crystal, space group, functional, result
TiRe, Pm-3m, DFT (LDA), elastic constant C44 80.81 GPa; Poisson's ratio (Hill average) 0.342; longitudinal speed of sound in a polycrystal 5.320 km/s; transverse speed of sound in a polycrystal 2.607 km/s; elastic Debye temperature 359.1 K
Hg2UO4, P2/m, r2SCAN+rVV10, mean electron mass 1.87 electron masses